Calculations on C7H14BiNO2S2 in P2_1 with r²SCAN shifted to the HSE06 gap + SOC yield a direct-transition absorption onset at α = 1 × 10⁴ cm⁻¹ of 3.55 eV, a calculated absorption threshold measured from the band-gap energy of 0.04 eV, a direct-transition absorption onset at α = 10 × 10⁴ cm⁻¹ of 3.66 eV, a coefficient of direct absorption for 589 nm light of 0.00 per μm and an ideal solar conversion efficiency of a 0.5 micron thick PV cell without phonon-assisted absorption of 1.1 %. Calculations on MnTlNa2F8 in C2/m with r²SCAN+U shifted to the HSE06 gap yield a direct-transition absorption onset at α = 1 × 10⁴ cm⁻¹ of 5.93 eV, a calculated absorption threshold measured from the band-gap energy of 2.23 eV, a direct-transition absorption onset at α = 10 × 10⁴ cm⁻¹ of 6.22 eV, a coefficient of direct absorption for 589 nm light of 0.00 per μm and an ideal solar conversion efficiency of a 0.5 micron thick PV cell without phonon-assisted absorption of 0.1 %.